Simulation summary

crystal; space group; system; measured; method; remark; result
YbNi₂As₂; No. 139; -; -; SCAN; -; DOS near EF (about ±0.4 eV) 0.540 states/eV per atom
Zr₂WMoS₈; No. 6; neutral vacancy on the S sublattice (V_{S}) (site 6 of 8), 24-atom cell; -; rVV10; -; DOS near EF (about ±0.4 eV) 0.526 states/eV per atom
Al₄Zr₂C₅; No. 166; -; -; HSE; -; DOS near EF (about ±0.4 eV) 0.105 states/eV per atom
Au2CuSn4; C2/m; neutral Sn interstitial, 28-atom cell; -; r²SCAN; -; DOS near EF (about ±0.4 eV) 0.364 states/eV per atom
Ti₄InP₃; No. 194; -; -; GGA-PBEsol; -; "DOS near EF (about ±0.4 eV) 0.520 states/eV per atom; isotropic shear modulus μ (Hill approximation) 71.95 GPa; VRH Young's modulus 180.4 GPa; single-crystal elastic constant C11 198.7 GPa; single-crystal elastic constant C12 79.32 GPa; single-crystal elastic constant C13 88.12 GPa"
L12 FePd₃; No. 221; -; ordered moment 2.7 μB (Cu3Au type, for Fe); HSE; -; "DOS near EF (about ±0.4 eV) 0.374 states/eV per atom; spin polarisation in the vicinity of the Fermi level -38.57 %; maximum local spin moment 3.855 μ_B"
G-phase MnAl₁₂; -; +1.5% uniaxial strain along [111]; -; GGA-PBEsol; -; "DOS near EF (about ±0.4 eV) 0.305 states/eV per atom; E_strain 1.948 meV per atom; applied uniaxial stress (σ > 0 for tension) 2.574 GPa"
WFe₄Zn; No. 216; neutral Fe-on-Zn antisite (Fe_{Zn}), 24-atom cell; -; r²SCAN; -; "DOS near EF (about ±0.4 eV) 0.641 states/eV per atom; spin polarisation in the vicinity of the Fermi level 7.27 %; net spin magnetization integrated over the cell 34.46 μ_B; maximum local spin moment 3.027 μ_B"
Ge₂C; No. 119; -; -; LDA; -; DOS near EF (about ±0.4 eV) 0.090 states/eV per atom
Mo7Ni; Im-3m; neutral Mo vacancy (next to 8 Mo), 32-atom cell; -; HSE; doubtful: the average over energy may be far from the value at the Fermi level itself, and can even change the other way; DOS near EF (about ±0.4 eV) 0.610 states/eV per atom
TiCr₂Pt₉; No. 123; vanadium on the Cr site, 1 in 8; -; GGA-PBEsol; -; "DOS near EF (about ±0.4 eV) 0.848 states/eV per atom; spin polarisation in the vicinity of the Fermi level 52.15 %; net spin magnetization integrated over the cell 20.64 μ_B; maximum local spin moment 2.930 μ_B"
Nb₂Ir₆Al₃Si; No. 107; -; -; r²SCAN; -; DOS near EF (about ±0.4 eV) 0.227 states/eV per atom
Zr₃TiSe₂Te₆; No. 10; -1% biaxial strain in the (001) plane; -; r²SCAN; -; DOS near EF (about ±0.4 eV) 0.297 states/eV per atom
Ni₅GaAs; No. 123; -; -; HSE; -; DOS near EF (about ±0.4 eV) 0.154 states/eV per atom
LaYIr₂AlGa₂; No. 8; 2 + 2 superlattice; -; HSE; -; DOS near EF (about ±0.4 eV) 0.379 states/eV per atom
Fe₃Rh₄Cu; No. 123; -; -; r²SCAN; -; "DOS near EF (about ±0.4 eV) 0.552 states/eV per atom; spin polarisation in the vicinity of the Fermi level -27.45 %; maximum local spin moment 3.460 μ_B"
Pd₅AuCu₂; No. 139; -; -; r²SCAN; -; DOS near EF (about ±0.4 eV) 0.817 states/eV per atom
Li5Al2; C2/c; -; -; GGA-PBEsol; -; DOS near EF (about ±0.4 eV) 0.335 states/eV per atom
CrPd3Au2; P2/m; Pt substituting for Pd (next to 6 Au, 2 Cr and 4 Pd), 1 in 12; -; HISS; -; "DOS near EF (about ±0.4 eV) 0.218 states/eV per atom; net spin magnetization integrated over the cell 0.000 μ_B; maximum local spin moment 3.684 μ_B"
Pd₈SnAs₂; No. 2; Cd on the Pd site (Cd_{Pd}) (13-fold site), 1 in 24; -; HSE; -; DOS near EF (about ±0.4 eV) 0.264 states/eV per atom
TiAgAuGa; P4/nmm; -; -; TM; -; "DOS near EF (about ±0.4 eV) 0.614 states/eV per atom; spin polarisation in the vicinity of the Fermi level 5.81 %; maximum local spin moment 0.721 μ_B"
Ga2Al3N4P; R3m; C substituting for N (site 3 of 4), 1 in 12; -; HISS; -; DOS near EF (about ±0.4 eV) 0.034 states/eV per atom
TaW₃S₈; No. 44; -; -; LDA; -; DOS near EF (about ±0.4 eV) 0.246 states/eV per atom
Ca₃Re₂O₇; No. 139; -; -; vdW-DF-cx; -; DOS near EF (about ±0.4 eV) 0.377 states/eV per atom
TiTaMoAl; No. 35; -; -; optB88-vdW; -; DOS near EF (about ±0.4 eV) 0.565 states/eV per atom
Pt₇Ni₅; No. 10; neutral vacancy on the Pt sublattice (V_{Pt}) (next to 7 Ni and 5 Pt), 24-atom cell; -; r2SCAN+rVV10; -; "DOS near EF (about ±0.4 eV) 0.987 states/eV per atom; spin polarisation in the vicinity of the Fermi level -44.36 %; net spin magnetization integrated over the cell 13.07 μ_B; maximum local spin moment 1.029 μ_B"
Y₄Hf₃ZrBi₄; No. 12; -; -; r²SCAN; -; DOS near EF (about ±0.4 eV) 0.898 states/eV per atom
UGa₃; No. 123; -; UGa3 (AuCu3 type, Pm-3m): ordered moment 0.8 μB (for U, neutron diffraction or Mössbauer); GGA-PBEsol; not the ground state; "DOS near EF (about ±0.4 eV) 1.616 states/eV per atom; max. Γ phonon freq. (computed cell) 190.6 cm^-1; maximum local spin moment 1.508 μ_B"
Pt₅SSe₅Te₄; No. 156; Bi on the Se site (Bi_{Se}) (site 2 of 5), 1 in 15; -; HISS; -; DOS near EF (about ±0.4 eV) 0.203 states/eV per atom
Hf4Pt4ZnHg3; P-1; -; -; GGA-PBEsol; -; "DOS near EF (about ±0.4 eV) 0.393 states/eV per atom; isotropic shear modulus μ (Hill approximation) 50.95 GPa; VRH Young's modulus 138.9 GPa; max. Γ phonon freq. (computed cell) 198.9 cm^-1; ν_VRH 0.363; polycrystalline longitudinal sound velocity 3.781 km s⁻¹"
Ta₂Au; No. 69; Zr on the Ta site (Zr_{Ta}), 8.33% Zr; -; r2SCAN+SOC; -; DOS near EF (about ±0.4 eV) 0.680 states/eV per atom
hexagonal Laves phase Mn₂Co₃Ge; No. 194; -1.5% biaxial strain in the (11-20) plane; -; r2SCAN+rVV10; -; "DOS near EF (about ±0.4 eV) 0.601 states/eV per atom; spin polarisation in the vicinity of the Fermi level -46.50 %; maximum local spin moment 3.857 μ_B"